DFT results

Task: estimate the HSE06 result for NiNaRb2F6 (I4/mmm, #139).
Answer: sizes of the largest moments within atomic spheres (Ni) 0.84 μB

Task: estimate the HSE06 result for Na3CrP2O8 (C2/m, #12).
Answer: sizes of the largest moments within atomic spheres (Cr) 2.47 μB

Task: estimate the HSE06 result for LuCo(CO3)2 (R-3).
Answer: sizes of the largest moments within atomic spheres (Co) 1.88 μB

Task: estimate the HSE06 result for CaCuP2O7 (P-1).
Answer: sizes of the largest moments within atomic spheres (Cu) 0.80 μB

Q: What does HSE06 give for LiV2O5 (Pnma)?
A: The sizes of the largest moments within atomic spheres (V) is 0.67 μB.

Q: What does HSE06 give for MnCaNa2F6 (R3, #146)?
A: The sizes of the largest moments within atomic spheres (Mn) is 4.27 μB.

Q: What does HSE06 give for FePaOsO6 (C2/c)?
A: The sizes of the largest moments within atomic spheres (Fe) is 3.43 μB, the sizes of the largest moments within atomic spheres (Os) is 1.33 μB and the sizes of the largest moments within atomic spheres (O) is 0.10 μB.

Q: What does HSE06 give for CaCr3(P2O7)2 (P21/c)?
A: The sizes of the largest moments within atomic spheres (Cr) is 3.21 μB.

Task: estimate the HSE06 result for IrHfInO6 (P42nm, #102).
Answer: sizes of the largest moments within atomic spheres (Ir) 0.89 μB and sizes of the largest moments within atomic spheres (O) 0.15 μB

Q: What does HSE06 give for C6H4CuN4O2 (P21/c)?
A: The sizes of the largest moments within atomic spheres (Cu) is 0.71 μB.

Q: What does HSE06 give for Mg2NiSbO6 (P21/m)?
A: The sizes of the largest moments within atomic spheres (Ni) is 0.98 μB.

Q: What does HSE06 give for WO2F (C2/c, #15)?
A: The sizes of the largest moments within atomic spheres (W) is 0.42 μB.

Task: estimate the HSE06 result for NbP2Se6 (P1, #1).
Answer: sizes of the largest moments within atomic spheres (Nb) 0.64 μB

Q: What does HSE06 give for MnLi3O2F2 (Cmmm, #65)?
A: The sizes of the largest moments within atomic spheres (Mn) is 3.30 μB.

Task: estimate the HSE06 result for Rh3K8O8 (C2/m, #12).
Answer: sizes of the largest moments within atomic spheres (Rh) 0.73 μB and sizes of the largest moments within atomic spheres (O) 0.16 μB

Task: estimate the HSE06 result for VCr2O5 (I41/amd, #141).
Answer: sizes of the largest moments within atomic spheres (Cr) 2.51 μB and sizes of the largest moments within atomic spheres (V) 0.77 μB